Simulation summary

NiPdGaF6 (C2/c); r2SCAN+U; mean Bader charge (Ni) 1.49 e; mean Bader charge (Pd) 0.81 e; mean Bader charge (Ga) 2.19 e; mean Bader charge (F) -0.75 e
LaNiRhIn (Pmma); r2SCAN+rVV10; shear modulus 27.6 GPa; Young's modulus 75 GPa
ordered Ba0.25Sr0.75O (Cmmm), temperature: 300 K; r2SCAN; frequency below which heat is carried (50%) 51 cm-1; frequency below which heat is carried (90%) 172 cm-1
TiTa2Nb5 (I4/mmm); r2SCAN; bulk modulus 163 GPa